Simulation summary

Task: estimate the r2SCAN+rVV10 result for rhombohedral rubidium sodium uranium telluride (Rb$_3$NaU$_3$Te$_8$) (R-3m, #166).
Answer: net spin moment 0.00 μ_B/atom

Q: What does r2SCAN+rVV10 give for hexagonal EuI$_2$F (P6$_3$/mmc, #194)?
A: The net spin moment is 1.52 μ_B/atom.

Task: estimate the r2SCAN0 result for rock-salt CrN (Fm-3m) (remark: in its own antiferromagnetic order).
Answer: net spin moment 0.00 μ_B/atom

Q: What does PBEsol give for the (100) surface of CaMnNiP2 (I-4m2) (3.8 Å film)?
A: The net spin moment is 0.60 μ_B/atom.

Q: What does PBEsol give for the (010) surface of NaTmS2O8 (P21/m) (10.3 Å film)?
A: The net spin moment is 0.17 μ_B/atom.

Task: estimate the LDA result for FeCo6Pt7 (C2/m) (+3% biaxial strain in the (001) plane).
Answer: net spin moment 1.15 μ_B/atom

Q: What does r2SCAN give for orthorhombic Sc$_6$Fe$_2$In intermetallic (Immm, #71)?
A: The net spin moment is 0.15 μ_B/atom.

Q: What does r2SCAN+U give for triclinic lithium manganese oxide (Li$_2$Mn$_5$O$_{10}$) (P-1, #2)?
A: The net spin moment is 0.00 μ_B/atom.

Task: estimate the r2SCAN result for orthorhombic europium aluminum fluoride (EuAlF$_5$) (Immm, #71).
Answer: net spin moment 1.00 μ_B/atom

Q: What does r2SCAN give for tetragonal manganese tin selenide (Mn$_2$SnSe$_4$) (I-42m, #121)?
A: The net spin moment is 0.00 μ_B/atom.

Task: estimate the r2SCAN+U result for triclinic Co$_2$V$_3$WP$_6$O$_{24}$ (P1, #1).
Answer: net spin moment 0.03 μ_B/atom

Task: estimate the r2SCAN+rVV10 result for triclinic Ti$_{13}$Ni$_2$ intermetallic (P-1, #2).
Answer: net spin moment 0.00 μ_B/atom

Task: estimate the r2SCAN result for triclinic Hf$_7$SiO$_{16}$ (P1, #1).
Answer: net spin moment 0.00 μ_B/atom

Task: estimate the r2SCAN result for tetragonal vanadium chromium gallium nitride (V$_2$Cr$_4$Ga$_3$N$_3$) (I4mm, #107).
Answer: net spin moment 0.00 μ_B/atom

Task: estimate the r2SCAN result for double perovskite MoZnSr$_2$O$_6$ (I4/m, #87).
Answer: net spin moment 0.00 μ_B/atom

Q: What does HSE06 give for CdInGaSnO6 (R3)?
A: The net spin moment is 0.00 μ_B/atom.